Simulation summary

Compound; Space group; Functional; Formation energy per atom [eV atom⁻¹]
FrY5Te8; C2/m; r2SCAN+rVV10; -1.68
rhombohedral intermetallic Y₃Cu₂Zn₇; R3̄m; r²SCAN; -0.34
tetragonal ScOsO₄ (scandium osmium oxide); I4₁md; r²SCAN; -2.25
monoclinic intermetallic Fe₇Co₂Al₃; Cm; GGA-PBEsol; -0.20
trigonal TlHgRhF₆ (thallium mercury rhodium fluoride); P312; r²SCAN; -1.78
mullite-type BiMn₂O₅; -; r2SCAN+U; -1.81
NaBiZnTe3; P21/m; r2SCAN+rVV10; -0.54
rhombohedral MgCd₂Hg₂Te₅ (magnesium cadmium mercury telluride); R3m; r²SCAN; -0.51